[r2SCAN+rVV10] SnCdK [P63/mmc, no. 194]: ΔH_f = -0.1 eV atom⁻¹
[PBEsol] FeMoSi2 [P21]: ΔH_f = -0.4 eV atom⁻¹
[PBE] Al2MnB6 [R-3m, no. 166]: ΔH_f = -0.1 eV atom⁻¹
[PBE] PbRbF3 [Pnma, no. 62]: ΔH_f = -2.5 eV atom⁻¹